Simulation summary

| crystal | symmetry | system | functional | ΔM<sub>tot</sub> [Bohr magnetons] |
|---|---|---|---|---|
| LiCaNiF6 | P-31c | neutral F vacancy, F-rich | r2SCAN+U | 1 |